* Sr3Ca3Ga4As8 (space group C2): PBEsol+D3 volume of the conventional unit cell 885.1 Å³, number of formula units Z 2, volume per atom 24.59 Å³
* hexagonal SrErAl3SiO3N4 (space group P63mc): DFT (r2SCAN) volume of the unit cell 317.7 Å³, number of atoms in the cell 26, volume per atom 12.22 Å³
* cubic LaLi5 (space group F-43m): DFT (PBEsol) cell volume V 540.3 Å³, number of formula units Z 4
* monoclinic ordered ZnSe0.6Te0.4 (space group C2/m): DFT (PBEsol) cell volume (20 atoms) 403.8 Å³
* triclinic TiP2Se3S3 (space group P-1): DFT (r2SCAN) unit cell volume 455.2 Å³, number of atoms in the cell 18
* orthorhombic Hf2NbN3 (space group Immm): MACE-MPA-0 (machine-learned potential) unit-cell volume (12 atoms) 137.9 Å³
* tetragonal YScAl2N4 (space group P4/mmm): hybrid DFT (HSE06) unit cell volume 87.87 Å³, number of formula units Z 1
* hexagonal Na3Pt13B2 (space group P6/mmm): DFT (r2SCAN) conventional cell volume 298.8 Å³, number of formula units Z 1
* tetragonal Sc3Mg2Hf2Al13 (space group P4/mmm): DFT (r2SCAN) unit-cell volume 349.2 Å³, number of atoms in the cell 20
* KNa2BO3 (space group Pmmn): DFT (r2SCAN) conventional cell volume (Z = 2) 185.4 Å³
* chalcopyrite CdSnAs2: DFT (PBEsol) cell volume 447.1 Å³, number of formula units Z 4
* orthorhombic Cu2SnPS4F (space group P212121): r2SCAN+rVV10 unit cell volume 673.9 Å³, number of formula units Z 4
* monoclinic Pb3STeSe (space group C2/m): DFT (PBEsol) cell volume (Z = 4) 697.1 Å³
* tetragonal SrFe2As2 (space group I4/mmm): DFT (PBEsol) volume of the conventional unit cell 173.2 Å³, number of atoms in the cell 10
* hexagonal WP (space group P63mc): DFT (PBEsol) unit-cell volume 63.44 Å³, number of atoms in the cell 4
* hexagonal K2NbVS4 (space group P-6m2): SevenNet-l3i5 (machine-learned potential) cell volume V 160.3 Å³, number of formula units Z 1